Within r²SCAN, C1 Te3 Zr5 [Pmm2] is found to have a bulk modulus of 102 GPa.